First-principles data

According to r2SCAN+U, Ca2TiReO6 [P2_1/m] has an energy above hull (E_hull) of 17 meV atom⁻¹, a density of 5.95 g/cm3 and a ΔH_f (incl. SOC) of -2.928 eV/atom.
At the r2SCAN+U+rVV10 level, CsRb2VCl6 [P2_1/m] shows an energy above hull (E_hull) of 58 meV atom⁻¹ and a density of 2.72 g/cm3.
According to r2SCAN+rVV10, CrMo2Se2S4 [R3m] has an energy above hull (E_hull) of 62 meV atom⁻¹, an E_coh per atom of 4.55 eV/atom and a density of 5.24 g/cm3.
At the r2SCAN+U level, KLi6WO6 [R-3m] shows an energy above hull (E_hull) of 15 meV atom⁻¹ and a density of 4.33 g/cm3.
At the r²SCAN level, Li2Mg3PaSe6 [C2/m] shows an energy above hull (E_hull) of 1 meV atom⁻¹, an E_coh per atom of 4.00 eV/atom, a density of 5.04 g/cm3 and a ΔH_f (incl. SOC) of -1.514 eV/atom.
At the r2SCAN+U level, Ba4CaCu2Cr4F28 [C2] shows an energy above hull (E_hull) of 20 meV atom⁻¹ and a density of 4.50 g/cm3.
According to r2SCAN+rVV10, LiCdInBr4 [P21/m] has an energy above hull (E_hull) of 79 meV atom⁻¹, an E_coh per atom of 2.73 eV/atom and a density of 4.55 g/cm3.
According to r²SCAN, SrWN3 [C2/m] has an energy above hull (E_hull) of 71 meV atom⁻¹, an E_coh per atom of 5.63 eV/atom, a density of 6.86 g/cm3 and a ΔH_f (incl. SOC) of -0.793 eV/atom.
According to r²SCAN, Nd3UO6Cl3 [P6_3/m] (remark: 4f levels left out) has an energy above hull (E_hull) of 0.0 meV atom⁻¹ and a density of 6.81 g/cm3.
According to r2SCAN+rVV10, C11H9N5S [P-1] has an energy above hull (E_hull) of 277 meV atom⁻¹, an E_coh per atom of 5.02 eV/atom and a density of 1.46 g/cm3.
At the r2SCAN+rVV10 level, C11H8Fe2O7Te2 [P-1] shows an energy above hull (E_hull) of 333 meV atom⁻¹, an E_coh per atom of 4.99 eV/atom, a density of 2.71 g/cm3 and a ΔH_f (incl. SOC) of -0.382 eV/atom.
According to r2SCAN+rVV10, AlPSe4 [P-42c] has an energy above hull (E_hull) of 0.0 meV atom⁻¹, an E_coh per atom of 3.49 eV/atom and a density of 3.76 g/cm3.